Simulation summary

Task: estimate the r²SCAN result for monoclinic Au7Cu11Si2 [No. 8].
Answer: cell volume V (40 atoms) 548.8 Å³

Q: What does WC give for tetragonal BePbS4Zn2 [No. 121]?
A: The cell volume V is 326.1 Å³ and the number of formula units Z is 2.

Q: What does r²SCAN+rVV10 give for monoclinic I2OW [No. 6]?
A: The cell volume V (8 atoms) is 226.7 Å³ and the volume per atom is 28.34 Å³.

Q: What does r²SCAN+SOC give for LaOH [Fddd]?
A: The cell volume V (Z = 16) is 838.0 Å³.

Q: What does r²SCAN give for Rb2PtO2 [Immm]?
A: The cell volume V is 181.8 Å³ and the number of atoms in the cell is 10.

Task: estimate the PBEsol result for Pd2Bi [I4/mmm].
Answer: cell volume V 108.4 Å³, number of atoms in the cell 6 and volume per atom 18.07 Å³

Task: estimate the PET-OMAD-S (machine-learned potential) result for tetragonal CdHgTe2 [No. 115].
Answer: cell volume V 137.8 Å³ and number of formula units Z 1

Task: estimate the MACE-MPA-0 (machine-learned potential) result for Ti6MoCu [I4/mmm].
Answer: cell volume V 254.9 Å³ and number of formula units Z 2

Q: What does PBEsol give for monoclinic Nb2O11SrTa2 [No. 8]?
A: The cell volume V is 493.6 Å³ and the number of formula units Z is 2.

Q: What does r²SCAN give for hexagonal Co2H6Th [No. 191]?
A: The cell volume V is 71.55 Å³ and the number of formula units Z is 1.

Task: estimate the PET-OMat-S (machine-learned potential) result for orthorhombic CdHgS3SeZn2 [No. 38].
Answer: cell volume V (16 atoms) 384.9 Å³

Task: estimate the HSE06 result for hexagonal La2RbSe4Tl [No. 187].
Answer: cell volume V 266.6 Å³ and number of atoms in the cell 8

Task: estimate the HSE06 result for rhombohedral AlAs2Ga4P3 [No. 160].
Answer: cell volume V (hexagonal axes) 642.0 Å³, number of formula units Z 3 and volume per atom 21.40 Å³

Q: What does r²SCAN+rVV10 give for monoclinic BiNaSe2 [No. 15]?
A: The cell volume V (16 atoms) is 422.6 Å³.

Q: What does SCAN+rVV10 give for Sc2NiAl [Pmm2]?
A: The cell volume V is 70.12 Å³ and the number of formula units Z is 1.

Task: estimate the PET-MAD-S 1.6 (machine-learned potential) result for zinc-blende SiGe [F-43m].
Answer: cell volume V 171.3 Å³ and number of atoms in the cell 8

Q: What does r²SCAN+rVV10 give for orthorhombic MnNi2Te3 [No. 59]?
A: The cell volume V (Z = 2) is 270.2 Å³.

Task: estimate the PBEsol result for tetragonal GePdTa [No. 129].
Answer: cell volume V (Z = 2) 99.09 Å³ and volume per atom 16.52 Å³

Task: estimate the SCAN result for SrGeBr6 [Fm-3m].
Answer: cell volume V 1329 Å³, number of atoms in the cell 32 and volume per atom 41.54 Å³

Task: estimate the r²SCAN result for As2O5 [P212121].
Answer: cell volume V 342.7 Å³ and number of formula units Z 4

Q: What does GFN1-xTB (tight binding) give for cubic ordered GaP0.875As0.125 [No. 216]?
A: The cell volume V (64 atoms) is 1451 Å³.

Q: What does r²SCAN give for Ba4Al9 [I4/mmm]?
A: The cell volume V is 794.8 Å³ and the number of formula units Z is 2.

Task: estimate the PET-MAD-S 1.6 (machine-learned potential) result for InScN2 [P3m1].
Answer: cell volume V 59.86 Å³ and number of formula units Z 1

Task: estimate the r²SCAN result for Zr8C3N4 [R-3m].
Answer: cell volume V (hexagonal axes) 600.8 Å³, number of atoms in the cell 45 and volume per atom 13.35 Å³

Task: estimate the PBE result for tetragonal ordered Hf0.25Zr0.75O2 [No. 121].
Answer: cell volume V 276.3 Å³ and number of atoms in the cell 24

Q: What does r²SCAN+rVV10 give for monoclinic Cl2Se2Sn3 [No. 12]?
A: The cell volume V (14 atoms) is 397.9 Å³ and the volume per atom is 28.42 Å³.

Q: What does r²SCAN+rVV10 give for orthorhombic NbP2Ta [No. 25]?
A: The cell volume V is 63.25 Å³ and the number of formula units Z is 1.

Task: estimate the PET-OMAD-S (machine-learned potential) result for rhombohedral Cu3K3Sb2 [No. 166].
Answer: cell volume V (hexagonal axes) 648.1 Å³ and number of atoms in the cell 24

Q: What does PBEsol give for monoclinic Er2O7Zr2 [No. 12]?
A: The cell volume V is 351.0 Å³ and the number of formula units Z is 2.

Task: estimate the SevenNet-l3i5 (machine-learned potential) result for hexagonal BaCNa4S [No. 187].
Answer: cell volume V 178.7 Å³, number of formula units Z 1 and volume per atom 25.53 Å³

Task: estimate the r²SCAN result for HfTiVN3 [P3m1].
Answer: cell volume V 59.73 Å³ and number of formula units Z 1

Q: What does PBEsol give for diamond (C)?
A: The cell volume V is 44.99 Å³ and the number of atoms in the cell is 8.